r2SCAN predicts that the (110) sulvanite-type Cu3TaS4 surface [P-43m] has a surface formation energy of 0.65 J m⁻².
r2SCAN predicts that Bi6GaNb3O18 [P1] has an effective electron mass at 2° to the b* axis of 0.56 m_e and an electron m* at 2° relative to the a axis of 0.83 m_e.
r2SCAN+rVV10 predicts that rhombohedral YOF(0001) covered by hexagonal Cd(0001) has a smallest cross-interface atomic separation of 2.85 angstrom and an interfacial dipole of 0.416 eV.
r2SCAN+rVV10 gives bcc W(111) covered by hexagonal LaGa2(0001), coincidence cell 2 a work of separation of 4.15 J m⁻², a smallest cross-interface atomic separation of 2.64 angstrom and a junction contact potential of -0.0934 eV.
r2SCAN gives FeAsP [Pmn21] an E_above_hull of 31 meV/atom, an energy of cohesion of 3.91 eV per atom and a density of 6.50 g cm⁻³.
PBEsol gives BaLa3 [R-3m] a formation enthalpy of 0.08 eV per atom.
LDA predicts that GaAlS2Se [Cm] (+1.2% uniaxial strain along [010]) has an atomic volume of 21.8 A^3/atom.
r2SCAN+rVV10 gives the (011) YMgScSe4 surface [Imma] (half a layer of Y termination above Mg) a surface formation energy of 0.83 J m⁻².
r2SCAN with HSE06 band edges predicts that antisite chlorine on the oxygen sublattice in SrHg2O2Cl2 [P21/c] (at (0.33, 0.08, 1.0) on a 4e lattice site) has a (+/-) defect level above the top of the valence band of 2.37 eV and a (+/-) defect level below the bottom of the conduction band of 0.71 eV.
r2SCAN gives SrZnGa [C2/m] a number of electrons in occupied 3d states per Zn atom of 10, a barycentre of the filled part of the Zn 3d band referenced to the Fermi energy of -7.23 eV, a number of electrons in occupied 4s states per Ga atom of 1.5, a barycentre of the filled part of the Ga 4s band referenced to the Fermi energy of -6.02 eV, a number of electrons in occupied 4p states per Ga atom of 3.1 and a barycentre of the filled part of the Ga 4p band referenced to the Fermi energy of -1.87 eV.
r2SCAN+rVV10 predicts that cubic GaSb(110) covered by tetragonal InGaSb2(100) [zincblende (110)] has a work of separation of 1.31 J m⁻², a smallest cross-interface atomic separation of 2.63 angstrom and an interfacial dipole of 0.0240 eV.
r2SCAN+rVV10 with HSE06 band edges predicts that substitutional chlorine on the oxygen site in PtO2 [P63mc] (2b position, fractional coordinates 1/3, 2/3, 0.39) (remark: further charges may be stable) has a (+/0) defect level above the top of the valence band of 2.01 eV and a donor ionization energy (+/0) of 1.03 eV.
r2SCAN gives CaMg5Au2 [Immm] a density of states at the Fermi energy including spin-orbit interaction of 0.43 per eV per atom.
r2SCAN+rVV10 gives amorphous hafnium silicon oxynitride (Hf0.85Si0.15O0.959N0.694) (remark: a learned potential made the glass) a Cahill–Pohl κ_min at 300 K of 0.92 W m⁻¹ K⁻¹, a high-temperature amorphous limit of thermal conductivity (Cahill–Pohl) of 1.0 W m⁻¹ K⁻¹, a v_L of 4.87 km/s and a transverse sound velocity v_t of 2.55 km/s.
r2SCAN gives Ba2Al2Ge2P [C2/m] an unscreened Drude plasma energy of 2.70 eV, a smallest principal Drude plasma energy ħω_p of 1.88 eV, a lowest volume plasmon energy E_p of 11.86 eV, a solar absorptivity of the opaque material of 61 %, a VLT (10 nm film) of 38 % and a hyperbolic bandwidth of 0.00 eV.
HSE06 predicts that La3Si2 [P4/mbm] (at the lattice parameters of Pu3Si2) has a calculated energy gap of 0.00 eV.